We ran PET-OMat-S (machine-learned potential) on Rb2PbI4 (C2/m) (remark: without LO-TO splitting) and found that its highest optical phonon frequency at Γ is 91 cm^-1.
We ran r2SCAN+rVV10 with HSE06 band edges on I41/amd Mo2N(001) on P-4m2 InGaAs2(001) [zincblende (100)] (remark: this method failed a lab check: a barrier's change between two metals on one substrate) and found that its n-type barrier height is 0.247 eV and its p-type barrier height is 0.312 eV.
When alluaudite NaMnFe2(PO4)3 is calculated with r2SCAN+U, the calculated band-gap energy is 1.64 eV.
When Zn2GeS4 (I-4, no. 82) is calculated with HSE06 with spin-orbit coupling where it matters, at 300 K, the density of states effective mass for electrons m_de with the HSE06 hybrid functional is 0.27 m₀.
When the 3C-SiC (001)–Co3B interface is calculated with r2SCAN with HSE06 band edges (remark: this method failed its lab check), the n-type barrier height is 0.52 eV and the p-type barrier height is 1.70 eV.
We ran r2SCAN+SOC on free carriers (electrons) in ScRhSi2 (Pnma, no. 62) (remark: The undoped crystal's own electrons and holes change the coefficient by 10 μV/K or more up to 10²¹ per cm³ at 300 K, up to 10²¹ at 600 K and up to 10²¹ at 900 K, and the second set's often at heavier doping and lower temperature too. Those values, of which some even have their sign reversed, hang on the overlap, and on giving electrons and holes the same relaxation time. HSE06 gives these bands no gap) and found that its thermoelectric power at 300 K and a carrier density of 1e+18 cm⁻³ is 2 uV/K, its thermoelectric power at 300 K and a carrier density of 1e+19 cm⁻³ is 2 uV/K, its thermoelectric power at 300 K and a carrier density of 1e+20 cm⁻³ is 2 uV/K and its thermoelectric power at 300 K and a carrier density of 1e+21 cm⁻³ is 9 uV/K.
When a neutral Nb vacancy in NbCoGe (F-43m) (48-atom cell) is calculated with PBEsol+DMFT, the maximum PM-phase persistent d-shell moment is 0.276 μ_B and the largest equal-time local magnetic moment of any d shell is 1.723 μ_B.
When Cs2CdSnO4 (I-4, no. 82) is calculated with r2SCAN, the hole eff. mass (ab plane) is 5.2 m₀ and the hole effective mass along the c axis is 3.5 m₀.